DFT results

Crystal & Space group & Method & Unit cell volume [Å³] & Number of formula units Z & Volume per atom [Å³] \\
\hline
Hg$_{2}$Cs$_{2}$I$_{5}$Br & C2 & r²SCAN & 942.0 & 2 & 47.10 \\